Within MACE-MPA-0 (machine-learned potential), Ta₃SnGe₅ (C2) is found to have a formation energy from the elements of -0.14 eV atom⁻¹.

Within PBEsol, TiPdNiAl (P6̄m2) is found to have a formation energy from the elements of -0.61 eV atom⁻¹.

Within r2SCAN+U, iron(II,III) oxide (Fe₃O₄) (Imma) is found to have a formation energy from the elements of -1.65 eV atom⁻¹. As measured, Fe3O4 (cubic, Fd-3m) has a formation enthalpy of -1.654 eV/atom (293 K).

Sr₅Fe₄MoO₁₅ (C2/m) was studied in r2SCAN+U, where its formation energy from the elements equals -2.40 eV atom⁻¹.